Calculated properties

Ba2Cu2Cd2S5 in C2/m, interstitial H; r2SCAN with HSE06 band edges; 0–0 transition energy for electron capture starting from charge state 0: 1.13 eV; dFC (electron capture, initial charge state 0): 0.44 eV; mean phonon energy ħω for electron capture at q = 0: 23 meV; lower-bound Huang-Rhys factor for capture of an electron by the defect with charge 0: 18.9; classical CC-diagram barrier to nonradiative electron trapping by a defect of charge 0: 0.27 eV; luminescence band maximum for radiative capture of an electron by the defect with charge 0: 0.69 eV
CaSc2TiO6 in R3, O vacancy, site 9b at 0.08 0.71 0.28; r2SCAN with HSE06 band edges (remark: further charges may be stable); zero-phonon line for hole capture in charge state +1: 3.49 eV; reorganisation energy λ for hole capture by a centre of charge +1: 1.01 eV; average phonon energy for hole capture in charge state +1: 61 meV; lower limit of the Huang-Rhys parameter for hole capture at q = +1: 16.5; classical barrier ΔEb for non-radiative hole capture in the +1 charge state: 1.53 eV; emission peak energy for radiative hole capture in charge state +1: 2.48 eV
ZnCd2Te3 in Cc, F replacing Te, 4a (0.14, 0.08, 0.38); r2SCAN+rVV10 with HSE06 band edges; 0–0 transition energy for electron capture starting from charge state 0: 1.10 eV; mean phonon energy ħω for electron capture at q = 0: 11 meV; classical CC-diagram barrier to nonradiative electron trapping by a defect of charge 0: 0.00 eV
ordered Hg0.75Cd0.25S in Pmn2_1, interstitial S; r2SCAN+rVV10 with HSE06 band edges (remark: further charges may be stable); zero-phonon line for hole capture in charge state 0: 0.45 eV; reorganisation energy λ for hole capture by a centre of charge 0: 0.32 eV; average phonon energy for hole capture in charge state 0: 26 meV; classical barrier ΔEb for non-radiative hole capture in the 0 charge state: 0.01 eV
ordered Mg0.5Zn0.5O in Pmc2_1, O vacancy, 2a (0, 0.16, 0.62); r2SCAN with HSE06 band edges (remark: further charges may be stable); zero-phonon line for hole capture in charge state 0: 2.22 eV; reorganisation energy λ for hole capture by a centre of charge 0: 1.07 eV; average phonon energy for hole capture in charge state 0: 37 meV; lower limit of the Huang-Rhys parameter for hole capture at q = 0: 28.6; classical barrier ΔEb for non-radiative hole capture in the 0 charge state: 0.31 eV; emission peak energy for radiative hole capture in charge state 0: 1.15 eV
CaGe4O9 in C2, Al replacing Ge, multiplicity 4, Wyckoff letter c, fractional position 0.22, 0.29, 0.32; r2SCAN with HSE06 band edges (remark: further charges may be stable); 0–0 transition energy for electron capture starting from charge state 0: 3.93 eV; dFC (electron capture, initial charge state 0): 1.28 eV; mean phonon energy ħω for electron capture at q = 0: 61 meV; lower-bound Huang-Rhys factor for capture of an electron by the defect with charge 0: 21.0; classical CC-diagram barrier to nonradiative electron trapping by a defect of charge 0: 1.38 eV; luminescence band maximum for radiative capture of an electron by the defect with charge 0: 2.65 eV
clinopyroxene ZnCaGe2O6 in C2/c, Sb replacing Ge; r2SCAN with HSE06 band edges (remark: further charges may be stable); zero-phonon line for hole capture in charge state -1: 3.39 eV; reorganisation energy λ for hole capture by a centre of charge -1: 1.24 eV; average phonon energy for hole capture in charge state -1: 53 meV; lower limit of the Huang-Rhys parameter for hole capture at q = -1: 23.5; emission peak energy for radiative hole capture in charge state -1: 2.16 eV
hexagonal BTO, interstitial O; r2SCAN with HSE06 band edges (remark: further charges may be stable; The perfect crystal gains by a distortion that a defect or a carrier set off in another calculation, so it is probably unstable at 0 K, and these numbers are for the undistorted form); zero-phonon line for hole capture in charge state -2: 1.71 eV; classical barrier ΔEb for non-radiative hole capture in the -2 charge state: 0.06 eV
stibioclaudetite (SbAsO3), interstitial O; r2SCAN+rVV10 with HSE06 band edges; 0–0 transition energy for electron capture starting from charge state +1: 3.94 eV; dFC (electron capture, initial charge state +1): 1.10 eV; mean phonon energy ħω for electron capture at q = +1: 63 meV; classical CC-diagram barrier to nonradiative electron trapping by a defect of charge +1: 1.81 eV; luminescence band maximum for radiative capture of an electron by the defect with charge +1: 2.83 eV; luminescence band width at 300 K for capture of an electron by the defect with charge +1: 0.68 eV
germanium disulfide in I-42d, Cl replacing S; r2SCAN with HSE06 band edges; zero-phonon line for hole capture in charge state 0: 2.10 eV; reorganisation energy λ for hole capture by a centre of charge 0: 1.01 eV; average phonon energy for hole capture in charge state 0: 22 meV; lower limit of the Huang-Rhys parameter for hole capture at q = 0: 45.7; classical barrier ΔEb for non-radiative hole capture in the 0 charge state: 0.30 eV; emission peak energy for radiative hole capture in charge state 0: 1.09 eV
tetragonal scheelite BVO, Sn replacing Bi; r2SCAN with HSE06 band edges; zero-phonon line for hole capture in charge state -1: 1.87 eV; reorganisation energy λ for hole capture by a centre of charge -1: 0.75 eV; average phonon energy for hole capture in charge state -1: 53 meV; lower limit of the Huang-Rhys parameter for hole capture at q = -1: 14.1; emission peak energy for radiative hole capture in charge state -1: 1.12 eV
Mo2Zn3O9 in P2_1/m, Cl replacing O, 2e Wyckoff site, (x, y, z) = (0.58, 0.25, 0.16); r2SCAN with HSE06 band edges; zero-phonon line for hole capture in charge state 0: 3.12 eV; reorganisation energy λ for hole capture by a centre of charge 0: 1.04 eV; average phonon energy for hole capture in charge state 0: 68 meV; lower limit of the Huang-Rhys parameter for hole capture at q = 0: 15.3; classical barrier ΔEb for non-radiative hole capture in the 0 charge state: 1.03 eV; emission peak energy for radiative hole capture in charge state 0: 2.07 eV
AgInGeTe4 in I-4, F on Te's site; r2SCAN+rVV10 with HSE06 band edges; zero-phonon line for hole capture in charge state 0: 0.68 eV; reorganisation energy λ for hole capture by a centre of charge 0: 0.41 eV; average phonon energy for hole capture in charge state 0: 13 meV; lower limit of the Huang-Rhys parameter for hole capture at q = 0: 31.2; classical barrier ΔEb for non-radiative hole capture in the 0 charge state: 0.05 eV
InSe3 in P1, Br replacing Se, 1a (0.56, 0.9, 0.86); r2SCAN+rVV10 with HSE06 band edges; zero-phonon line for hole capture in charge state -1: 0.78 eV; reorganisation energy λ for hole capture by a centre of charge -1: 0.41 eV; average phonon energy for hole capture in charge state -1: 10 meV; lower limit of the Huang-Rhys parameter for hole capture at q = -1: 38.9; classical barrier ΔEb for non-radiative hole capture in the -1 charge state: 0.09 eV; emission peak energy for radiative hole capture in charge state -1: 0.38 eV
Ba2OSe in Pmn2_1, O-on-Se antisite; r2SCAN+rVV10 with HSE06 band edges; 0–0 transition energy for electron capture starting from charge state +1: 2.52 eV; dFC (electron capture, initial charge state +1): 0.79 eV; mean phonon energy ħω for electron capture at q = +1: 18 meV; lower-bound Huang-Rhys factor for capture of an electron by the defect with charge +1: 43.3; classical CC-diagram barrier to nonradiative electron trapping by a defect of charge +1: 0.95 eV; luminescence band maximum for radiative capture of an electron by the defect with charge +1: 1.73 eV
CsNaTiO3 in Cmcm, interstitial H; r2SCAN with HSE06 band edges; zero-phonon line for hole capture in charge state 0: 3.90 eV; reorganisation energy λ for hole capture by a centre of charge 0: 0.92 eV; average phonon energy for hole capture in charge state 0: 72 meV; lower limit of the Huang-Rhys parameter for hole capture at q = 0: 12.8; classical barrier ΔEb for non-radiative hole capture in the 0 charge state: 2.43 eV; emission peak energy for radiative hole capture in charge state 0: 2.98 eV
BiO(IO3) in Pca21, C on O's site, site 4a at 0.15 0.7 0.23; r2SCAN+rVV10 with HSE06 band edges (remark: further charges may be stable); zero-phonon line for hole capture in charge state +1: 2.16 eV; classical barrier ΔEb for non-radiative hole capture in the +1 charge state: 0.03 eV
columbite-type zinc metavanadate, Zn vacancy; r2SCAN with HSE06 band edges (remark: further charges may be stable); 0–0 transition energy for electron capture starting from charge state +2: 1.90 eV; dFC (electron capture, initial charge state +2): 0.94 eV; luminescence band maximum for radiative capture of an electron by the defect with charge +2: 0.96 eV; luminescence band width at 300 K for capture of an electron by the defect with charge +2: 0.63 eV
Cu2Sr4O7 in P2_1/c, F replacing O, 4e Wyckoff site, (x, y, z) = (0.31, 0.73, 0.19); r2SCAN with HSE06 band edges (remark: further charges may be stable); zero-phonon line for hole capture in charge state 0: 1.27 eV; reorganisation energy λ for hole capture by a centre of charge 0: 0.34 eV; average phonon energy for hole capture in charge state 0: 47 meV; lower limit of the Huang-Rhys parameter for hole capture at q = 0: 7.2; classical barrier ΔEb for non-radiative hole capture in the 0 charge state: 0.64 eV; emission peak energy for radiative hole capture in charge state 0: 0.93 eV
ordered AgGaTe0.5S1.5 in C2, Co replacing Ga; r2SCAN with HSE06 band edges; 0–0 transition energy for electron capture starting from charge state 0: 1.14 eV; dFC (electron capture, initial charge state 0): 0.13 eV; luminescence band maximum for radiative capture of an electron by the defect with charge 0: 1.01 eV; luminescence band width at 300 K for capture of an electron by the defect with charge 0: 0.20 eV
Zr3La4O12 in P1, Cl replacing O, 1a (0.66, 0.49, 0.18); r2SCAN with HSE06 band edges; zero-phonon line for hole capture in charge state 0: 4.27 eV; average phonon energy for hole capture in charge state 0: 45 meV; emission peak energy for radiative hole capture in charge state 0: 3.08 eV
Sr4O(SeO3)Se2 in Pm, S on O's site, site 1b at 0.67 0.5 0.33; r2SCAN with HSE06 band edges (remark: further charges may be stable); 0–0 transition energy for electron capture starting from charge state +1: 2.51 eV; dFC (electron capture, initial charge state +1): 0.87 eV; mean phonon energy ħω for electron capture at q = +1: 30 meV; lower-bound Huang-Rhys factor for capture of an electron by the defect with charge +1: 28.7; classical CC-diagram barrier to nonradiative electron trapping by a defect of charge +1: 0.77 eV; luminescence band maximum for radiative capture of an electron by the defect with charge +1: 1.64 eV
MgAl2O4 spinel in Fd-3m, Mg on Al's site; DD-RSH-CAM (remark: further charges may be stable); 0–0 transition energy for electron capture starting from charge state 0: 6.89 eV; dFC (electron capture, initial charge state 0): 1.72 eV; mean phonon energy ħω for electron capture at q = 0: 71 meV; lower-bound Huang-Rhys factor for capture of an electron by the defect with charge 0: 24.2; classical CC-diagram barrier to nonradiative electron trapping by a defect of charge 0: 3.90 eV; luminescence band maximum for radiative capture of an electron by the defect with charge 0: 5.17 eV
SbS2 in C2/m, S vacancy, site multiplicity 4, Wyckoff letter i, coordinates 0.42, 0, 0.45; r2SCAN+rVV10 with HSE06 band edges; zero-phonon line for hole capture in charge state -2: 0.97 eV; reorganisation energy λ for hole capture by a centre of charge -2: 0.60 eV; average phonon energy for hole capture in charge state -2: 14 meV; lower limit of the Huang-Rhys parameter for hole capture at q = -2: 41.9; classical barrier ΔEb for non-radiative hole capture in the -2 charge state: 0.06 eV